Computed values

tetragonal ZnInSb$_2$ (I-42d) by r²SCAN+rVV10 -> theoretical E$_{gap}$ with SO coupling 0.00 eV
Mg6ZnIn (P-6m2) by r2SCAN -> Zn-site V$_{zz}$ -0.57 ×10²¹ V/m², Zn quadrupolar asymmetry parameter η$_Q$ 0.00, magnitude of e²qQ/h at the Zn site 1.69 MHz, highest nuclear quadrupole resonance frequency of zinc 0.508 MHz, In-site V$_{zz}$ -0.95 ×10²¹ V/m², In quadrupolar asymmetry parameter η$_Q$ 0.00
orthorhombic Na$_2$PtS$_2$ (Immm), +0.8% strain applied along the [010] axis by optPBE-vdW -> atomic volume 20 Å³ per atom
trigonal HfSn$_3$S$_7$Se (P3m1) by r²SCAN+rVV10 -> lowest q = 0 optical phonon frequency ν$_{opt}$ (minus sign if imaginary) 16.99 cm-1
monoclinic BaCa(BO$_3$)F (Cm) by r2SCAN -> maximum longitudinal piezoelectric stress coefficient 0.71 C/m², unsigned hydrostatic piezo coefficient d$_h$ 3.3 pC/N, max. thickness-mode k² 3.7 %
β-Ga1.5Al0.5O3/β-AlGa0.75In0.25O3 (substrate: β-Ga1.5Al0.5O3(001)) by a dielectric-dependent hybrid + spin-orbit coupling -> conduction band offset (β-AlGa0.75In0.25O3 relative to β-Ga1.5Al0.5O3) 0.109 eV, theoretical E$_g$(β-Ga1.5Al0.5O3) 5.547 eV, theoretical E$_g$(β-AlGa0.75In0.25O3) 5.789 eV
AlGaN$_2$(10-10)–NbGa$_3$ interface by r2SCAN -> interface energy 1.83 J/m²
Heusler MnCo2Si (Fm-3m) by HSE06 -> theoretical band gap E$_g$ 0.0 eV; vs experimental value: band gap = 0 eV (full-Heusler, metallic, no gap)
Ir3Co4Rh (P4mm), at 6 GPa by r2SCAN -> magnetization M 1.1 μB per atom
monoclinic YWN$_3$ (C2/c), W$_\text{N}$ defect, 8f position, fractional coordinates 0.13, 0.24, 0.15, synthesis conditions most favouring the defect by r²SCAN with HSE06 band edges (remark: further charges may be stable) -> E$_{form}$ (E$_F$ at midgap) 4.13 eV
trigonal Tl$_3$Ca$_2$HgF$_9$ (P-3m1) by r2SCAN -> electron effective mass m* 0.97 m₀
orthorhombic BaAg$_3$Zn$_2$ (Cmcm) by r2SCAN -> mean atoms-in-molecules (AIM) basin volume for Ba 28.6 Å³, mean atoms-in-molecules (AIM) basin volume for Ag 23.2 Å³, mean atoms-in-molecules (AIM) basin volume for Zn 16.6 Å³